With SevenNet-l3i5 (machine-learned potential), we obtain for TaCe₂PO₈ (Cm, #8) a unit-cell volume (24 atoms) of 297.7 Å³.

Calculations on AlB₃As₄ (Imm2, #44) with r²SCAN+D3(BJ) yield a conventional cell volume (16 atoms) of 322.6 Å³.

With r²SCAN+rVV10, we obtain for CoCs₂S₂ (Ibam, #72) a unit-cell volume (20 atoms) of 614.2 Å³ and a volume per atom of 30.71 Å³.

With r²SCAN+D4, we obtain for RbLi₂PS₄ (I-42m, #121) a volume of the conventional unit cell of 355.1 Å³ and a number of atoms in the cell of 16.

Calculations on Cu5Ag (P4/mmm) with DFT (r2SCAN) yield a unit-cell volume of 74.70 Å³ and a number of formula units Z of 1.

Calculations on Zr₂HfI₆ (P2₁/m, #11) with r²SCAN+rVV10 yield a cell volume V (Z = 2) of 583.7 Å³.

Calculations on PbBa₂SbAs (P2₁/m, #11) with r²SCAN+rVV10 yield a unit cell volume of 389.4 Å³, a number of formula units Z of 2 and a volume per atom of 38.94 Å³.

With DFT (r2SCAN), we obtain for Ti₃Sc₅N₈ (R-3m, #166) a volume of the conventional unit cell (hexagonal axes) of 505.9 Å³, a number of atoms in the cell of 48 and a volume per atom of 10.54 Å³.